DFT results

According to r²SCAN, Rh4 Sb3 Sr2 [No. 64] has a DOS at the Fermi level (SOC included) of 0.62 per eV per atom.
According to rev-vdW-DF2, Nb1 Ta2 W5 [No. 65] has a mean density of states in a window of roughly ±0.4 eV centred on E_F of 0.535 states/eV per atom.
At the r²SCAN level, the (10-1) surface of SnGe7B24 [Cm] shows an E_surf of 1.97 J/m².
According to HSE06+D3(BJ), Ga5 In3 Se7 Te1 [No. 156] (remark: doubtful) has a calculated widest band gap in the vicinity of the Fermi level of 0.474 eV.
At the PET-OMat-S (machine-learned potential) level, Pb3Mg2Se2Te3 [R3m] shows a bulk modulus B of 44 GPa.
At the r²SCAN shifted to the HSE06 gap level, Ba2 Cu1 O1 P1 [No. 11] shows a long-wavelength refractive index of 2.68, an ε_∞ of 7.20, an optical constant n at 589 nm of 3.30, a long-wavelength refractive-index anisotropy of 0.379, a Δn(589 nm) of 0.563 and an energy at which direct absorption first reaches 1 per micrometre of 1.41 eV.
According to r²SCAN+rVV10, C₁₂H₁₈MoN₄O₄ [No. 9] has an energy spacing of the two uppermost valence bands of 0.00 eV.
According to HSE06+D3, γ-selenium dioxide has a net magnetization of 0.00 μB/atom.
According to HSE06+D3, F6 Ga1 N1 O1 Zn1 [No. 143] has a mean atomic volume of 13.7 A^3/atom.
At the HSE level, a lanthanum–scandium defect pair (La_Zr–Sc_Zr) in monoclinic zirconium dioxide [No. 14] (remark: the host may rearrange around La_Zr–Sc_Zr(0)) shows a M_tot (q = 0) of 0 μ_B.
According to r²SCAN+U, Ac1 B4 Mo3 O12 [No. 155] has a B 2p PDOS per atom integrated over occupied states of 1.0, a B 2p-band center vs. VBM (occupied states) of -5.71 eV, an O 2p PDOS per atom integrated over occupied states of 4.9 and an O 2p-band center vs. VBM (occupied states) of -4.10 eV.
At the r²SCAN level, Ag1 Be3 Ni8 Si4 [No. 221] shows a ρ of 7.12 g cm⁻³, a cohesion energy of 4.76 eV per atom and an electronic DOS g(E_F) of 0.416 per eV per atom.
At the TASK level, Al7 As2 Sb5 [No. 160] (under biaxial strain of -2% in the (0001) plane) shows a direction-averaged hole mass m_h (harmonic mean) of 0.304 m₀.
At the r²SCAN with HSE06 band edges level, an oxygen vacancy (V_O) in O8 Ti1 Zr3 [No. 121] (Wyckoff 8i, x = 0.21, y = 0.21, z = 0.16, growth conditions giving the defect its lowest formation energy) (remark: further charges may be stable) shows a formation energy (E_F = E_g/2) of -0.84 eV.
According to r²SCAN+U+rVV10, Cl8 Np2 V1 [No. 12] has an in-plane electron effective mass of 30 m₀, a density of states effective mass for electrons of 20 m₀, an effective DOS N_c (T = 300 K) of 2.2e+21 per cm³, an energy separation to the next conduction band of the same spin of 0.00 eV, an E_CBM(opposite spin) − E_CBM of 0.77 eV and a m_h of 8.3 m₀.
According to HSE, Cu3 Zn4 [No. 139] (under uniaxial strain of +3% in the [110] direction, other dimensions fixed) has a mean density of states in a window of roughly ±0.2 eV centred on E_F of 0.200 states/eV per atom.
According to r²SCAN + SOC, hole carriers in Ba1 Cu2 F8 [No. 5] (remark: The undoped crystal's own electrons and holes change the coefficient by 10 μV/K or more up to 10¹⁹ per cm³ at 900 K, and the second set's often at heavier doping and lower temperature too. Those values hang on the gap, and on giving electrons and holes the same relaxation time. r2SCAN usually makes a gap too narrow. HSE06 gives these bands a gap of 3.42 eV; The holes are so heavy that they may hop rather than move in bands, which the calculation assumes) has a S at carrier concentration 1e+18 cm⁻³ and T = 300 K of 788 μV K⁻¹, a S at carrier concentration 1e+19 cm⁻³ and T = 300 K of 590 μV K⁻¹, a S at carrier concentration 1e+20 cm⁻³ and T = 300 K of 391 μV K⁻¹ and a S at carrier concentration 1e+21 cm⁻³ and T = 300 K of 191 μV K⁻¹.
According to PET-OMat-S (machine-learned potential), AlN [R3m] (+0.8% uniaxial strain along [0001]) has a ΔE vs. the undeformed cell of 0.737 meV per atom and a uniaxial tensile stress (negative in compression) of 2.884 GPa.
According to LDA, IrPtAl2 [Fm-3m] has a lowest zone-center optical phonon frequency (negative if imaginary) of 107.0 cm-1.
At the r²SCAN+D3(BJ)-ATM level, Sc2AlF9 [P-3m1] shows a lowest zone-center optical phonon frequency (negative if imaginary) of 59.50 cm-1, a relative permittivity ε_r (electronic contribution, averaged over directions) of 2.046, a mean long-wavelength refractive index of 1.431 and an extraordinary minus ordinary refractive index of 0.001.
At the r²SCAN level, ErSi [Cmcm] shows a bulk modulus B of 99 GPa.
At the r²SCAN level, Mg5Pd [Cmmm] shows an interstitial electron count per f.u. of 0.20.
At the r²SCAN level, Ba3 O6 Sb1 [No. 148] shows a saturation magnetization of 0.066 T and an electron spin polarisation at ε_F of -100 %.
According to r²SCAN, Cs1 F6 Hg1 Rb1 [No. 156] has a paramagnetic Curie–Weiss temperature of -14 K.